Calculated properties

We ran PBEsol on CaC2-type BaO$_{2}$ and found that its volume of the conventional unit cell is 96.14 Å³, its number of formula units Z is 2 and its volume per atom is 16.02 Å³.